orthorhombic RuTeSe (No. 31) by r2SCAN => unit cell volume 124.4 Å³, number of atoms in the cell 6